DFT results

ReNbB2 (space group Amm2, no. 38); r²SCAN; cell volume (Z = 2) 84.64 Å³
C13H17NO4 (space group P-1, no. 2); r²SCAN+rVV10; cell volume 609.7 Å³; number of atoms in the cell 70
Zn3Ta2Ge (space group P6_3/mmc, no. 194); r²SCAN; cell volume (Z = 2) 176.2 Å³
W5Al4 (space group P-3m1, no. 164); GGA-PBEsol; cell volume 136.7 Å³; number of formula units Z 1
PbSnNb10 (space group C2/m, no. 12); HSE; cell volume 443.4 Å³; number of formula units Z 2; volume per atom 18.48 Å³
CuRuSr2N (space group P4/mmm, no. 123); r²SCAN; cell volume 108.4 Å³; number of atoms in the cell 5
In2AsSb (space group Pmm2, no. 25); GGA-PBEsol; cell volume 375.9 Å³; number of atoms in the cell 12
MgLi2SiSe2S2 (space group C2); optB88-vdW; cell volume 352.7 Å³; number of formula units Z 2
manganosite (MnO); r²SCAN; cell volume (8 atoms) 86.00 Å³; volume per atom 10.75 Å³
SnPb2PdBa (space group I4mm, no. 107); r²SCAN; cell volume (10 atoms) 291.3 Å³; volume per atom 29.13 Å³
rock-salt PbS; GGA-PBEsol; cell volume 205.0 Å³; number of formula units Z 4
TaCaBaN3 (space group P2_1, no. 4); r²SCAN; cell volume 226.4 Å³; number of formula units Z 2